First-principles data

PdPt2Zn4 (space group I4/mmm) by r2SCAN → calculated E<sub>g</sub> 0.00 eV
SrPtCuZn (space group R3m), +0.8% uniaxial strain along [1-100] by PET-OMat-S (machine-learned potential) → V/N 22.2 A^3/atom